DFT results

α-Sn in Fd-3m by DFT (r2SCAN) -> volume of the conventional unit cell 282.1 Å³, number of atoms in the cell 8
cubic ordered Mg0.25Cd0.75Se in P-43m by DFT-PBEsol -> volume of the conventional unit cell 221.5 Å³, number of atoms in the cell 8
fluorite-type CoSi2 in Fm-3m by DFT-PBE -> volume of the conventional unit cell 154.0 Å³, number of formula units Z 4, volume per atom 12.83 Å³
monoclinic CsRbNb2O6 in C2/m by DFT (r2SCAN) -> volume of the conventional unit cell 686.8 Å³, number of formula units Z 4
rhombohedral ZnSi2Te in R3m by r2SCAN+rVV10 -> volume of the conventional unit cell (hexagonal axes) 284.4 Å³, number of formula units Z 3, volume per atom 23.70 Å³
cubic YCoH3 in Pm-3m by DFT (r2SCAN) -> volume of the conventional unit cell (Z = 1) 42.70 Å³, volume per atom 8.540 Å³
cubic GaTaO4 in F-43m by WC -> volume of the conventional unit cell (Z = 4) 608.7 Å³
CdSnSe2 in P-6m2 by DFT (LDA) -> volume of the conventional unit cell 114.8 Å³, number of atoms in the cell 4, volume per atom 28.70 Å³
hexagonal YbRu3B2 in P6/mmm by DFT (r2SCAN) -> volume of the conventional unit cell 77.24 Å³, number of atoms in the cell 6
orthorhombic HAlO2 in Pnnm by DFT-PBEsol -> volume of the conventional unit cell (Z = 2) 55.45 Å³
tetragonal HgAl2Te4 in I-4 by DFT (LDA) -> volume of the conventional unit cell 426.7 Å³, number of atoms in the cell 14
As5P3 in P1 by vdW-DF2 -> volume of the conventional unit cell 208.7 Å³, number of atoms in the cell 8, volume per atom 26.08 Å³